C5H5ClIP (No. 11) by r²SCAN+D3(BJ)-ATM => unit cell volume 423.8 Å³, number of atoms in the cell 26
Cs2SbF5 (No. 107) by HSE06 => unit cell volume 402.1 Å³, number of formula units Z 2, volume per atom 25.13 Å³
ZnSnAsP (No. 9) by r²SCAN+rVV10 => unit cell volume 377.8 Å³, number of formula units Z 4
MgCd2ZnTe4 (No. 8) by PBE => unit cell volume 545.0 Å³, number of formula units Z 2
MgAl (No. 227) by PBEsol => unit cell volume 304.7 Å³, number of formula units Z 8
PdTe15O31 (P1) by HSE06+D3 => unit cell volume 670.7 Å³, number of atoms in the cell 47
Ga4In4P5As3 (No. 25) by GAM => unit cell volume (16 atoms) 399.6 Å³
alpha-trilithium nitride by B3LYP => unit cell volume (Z = 1) 43.20 Å³
Nd3Er4Pt3 (No. 186) by r2SCAN => unit cell volume 544.4 Å³, number of atoms in the cell 20
SrMnInH6 (No. 216) by r2SCAN => unit cell volume 347.0 Å³, number of formula units Z 4
Si2GeSn (No. 156) by PBE => unit cell volume 100.9 Å³, number of formula units Z 1, volume per atom 25.22 Å³
Ba8Au3N (No. 21) by r2SCAN => unit cell volume 1102 Å³, number of formula units Z 2